DFT results

GGA-PBE predicts that MnFePt6 in P4/mmm has a volume of the unit cell of 120.3 Å³, a number of formula units Z of 1 and a volume per atom of 15.04 Å³. r²SCAN predicts that tetragonal AgBTe2 in I-42d has a unit-cell volume (16 atoms) of 388.5 Å³.